Simulation summary

formula & symmetry & method & net moment [μB per atom] \\
\hline
La9Ni5O19 & #42 & r2SCAN+U & 0.00 \\